Computed values

[r²SCAN, against HSE06's band edges] boron monoarsenide (BAs) in No. 186, interstitial H: donor transition level below the conduction band minimum = 1.50 eV, acceptor ionization energy ΔEA from the valence band edge = 0.64 eV, min(ET − EV, EC − ET) for the deepest defect level = 0.64 eV, formation energy of interstitial H⁺ with the Fermi level at the valence band maximum = 2.60 eV
[a hydrogen-like model (on r²SCAN+rVV10's band mass)] CdHg2Te2Se in No. 36, interstitial Ga (remark: a hydrogen-like estimate): donor transition level below the conduction band minimum = 0.00 eV
[r²SCAN, against HSE06's band edges] CuZnAl2GeSi2BN8 in Pc, Fe on Al's site: donor transition level below the conduction band minimum = 3.67 eV, acceptor ionization energy ΔEA from the valence band edge = 2.00 eV, min(ET − EV, EC − ET) for the deepest defect level = 1.76 eV
[a hydrogen-like model (on r²SCAN+rVV10's band mass)] BiGa2P in No. 122, interstitial Na (remark: a hydrogen-like estimate): donor transition level below the conduction band minimum = 0.00 eV, min(ET − EV, EC − ET) for the deepest defect level = 0.00 eV
[r²SCAN+rVV10, against HSE06's band edges] Ag2Li7As3 in No. 9, interstitial H: donor transition level below the conduction band minimum = 1.20 eV, acceptor ionization energy ΔEA from the valence band edge = 0.09 eV, min(ET − EV, EC − ET) for the deepest defect level = 0.09 eV, formation energy of interstitial H⁺ with the Fermi level at the valence band maximum = 1.52 eV
[r²SCAN, against HSE06's band edges] calcite calcium carbonate in No. 167, interstitial H: donor transition level below the conduction band minimum = 3.75 eV, acceptor ionization energy ΔEA from the valence band edge = 3.38 eV, min(ET − EV, EC − ET) for the deepest defect level = 3.38 eV, ΔE_form(H_i, q = +1, EF = E_VBM) for a H2 gas reservoir = -1.46 eV
[a hydrogen-like model (on r²SCAN+rVV10's band mass)] BiSb7Te12 in No. 12, interstitial Na (remark: a hydrogen-like estimate): donor transition level below the conduction band minimum = 0.00 eV, min(ET − EV, EC − ET) for the deepest defect level = 0.00 eV
[r²SCAN, against HSE06's band edges] NbSnO4 in No. 8, Hf dopant on a Nb site: donor transition level below the conduction band minimum = 0.80 eV, acceptor ionization energy ΔEA from the valence band edge = 1.10 eV, min(ET − EV, EC − ET) for the deepest defect level = 0.80 eV
[r²SCAN, against HSE06's band edges] tetragonal dizinc titanate, vacancy on the Ti sublattice: donor transition level below the conduction band minimum = 3.00 eV, acceptor ionization energy ΔEA from the valence band edge = 1.24 eV, min(ET − EV, EC − ET) for the deepest defect level = 1.98 eV
[r²SCAN, against HSE06's band edges] CdCa2SrS4 in No. 65, Na dopant on a Ca site: donor transition level below the conduction band minimum = 3.31 eV, acceptor ionization energy ΔEA from the valence band edge = 0.33 eV, min(ET − EV, EC − ET) for the deepest defect level = 0.33 eV
[r²SCAN, against HSE06's band edges] ilmenite-type ZnGeO3 in R-3, interstitial Cl: donor transition level below the conduction band minimum = 1.08 eV, acceptor ionization energy ΔEA from the valence band edge = 3.34 eV, min(ET − EV, EC − ET) for the deepest defect level = 1.08 eV
[r²SCAN, against HSE06's band edges] delafossite copper aluminum dioxide in No. 166, interstitial H: donor transition level below the conduction band minimum = 2.20 eV, acceptor ionization energy ΔEA from the valence band edge = 2.49 eV, min(ET − EV, EC − ET) for the deepest defect level = 1.28 eV, formation energy of interstitial H⁺ with the Fermi level at the valence band maximum = 0.42 eV